Simulation summary

PBEsol+SOC run on Mn2FeIn (P4/mmm) (remark: another spin order may be lower) finished: total magnetic moment = 7.16 μB/formula unit
DFT (r2SCAN) run on RhEuAs (Pnma) finished: magnetic moment = 0.00 μB/formula unit
DFT (r2SCAN) run on PtMgCe (P-62m) finished: net moment per formula unit = 1.20 μB
DFT (r2SCAN) run on BaLaCuO4 (I4mm) finished: magnetic moment = 0.00 μB/formula unit
DFT (r2SCAN) run on Eu2SiN3 (Cmce) finished: net magnetisation = 13.00 μB per formula unit
DFT (r2SCAN) run on Cu3BiO6 (Cmmm) finished: total magnetic moment = 4.0 μB/formula unit
r2SCAN+rVV10 run on RhCaBa2 (Immm) (remark: the magnetic order is undecided) finished: net moment per formula unit = 0.26 μB
DFT (r2SCAN) run on Pt4Ni (C2/m) (remark: other calculations of this phase find no net moment) finished: magnetic moment = 1.66 μB per formula unit
DFT (r2SCAN) run on HgBa2Sb2 (Cmc21) finished: total magnetization per formula unit = 0.00 μ_B
rev-vdW-DF2+SOC run on K2HfRuO6 (Fm-3m) finished: magnetic moment = 0.01 μB per formula unit
DFT (r2SCAN) run on TaZr3CN3 (P4/mmm) finished: total magnetic moment = 0.00 μB per formula unit
DFT (r2SCAN) run on TaIr2 (I41/amd) finished: net magnetisation = 0.00 μB per formula unit
r2SCAN+rVV10 run on RbKMg2P2 (P4/nmm) finished: net magnetisation = 0.00 μB per formula unit
DFT (r2SCAN) run on Sn3Ca5H (I4/mcm) finished: magnetic moment = 0.60 μB/formula unit
r2SCAN+rVV10 run on Ca2N (P63/mmc) finished: magnetic moment = 0.00 μB/formula unit
r2SCAN+rVV10 run on Bi4As3Se (Pm) finished: total magnetization per formula unit = 0.00 μ_B
DFT (r2SCAN) run on ReNbO4Cl4 (Cm) finished: magnetic moment per formula unit = 0.00 μB
r2SCAN+rVV10 run on Y3Te4 (C2/m) finished: total magnetic moment = 0.00 μB/formula unit
HSE03 run on Mn7Al2 (P-3m1) (remark: another spin order may be lower) finished: magnetic moment = 28.96 μB per formula unit
r2SCAN+rVV10 run on ZrTeSe2 (Pnma) finished: net moment = 0.00 μB/formula unit
DFT-PBEsol run on Al2Pd13 (C2/m) finished: magnetic moment = 0.00 μB/formula unit
r2SCAN+rVV10 run on Cu2TeS3 (Cc) finished: total magnetization per formula unit = 0.00 μ_B
DFT (r2SCAN) run on Al2Ru3Mn3Y2B2 (Cm) finished: net magnetisation = 0.00 μB per formula unit
DFT (r2SCAN) run on Mo2Ta3Sb2 (I4/mmm) finished: total magnetic moment = 0.00 μB per formula unit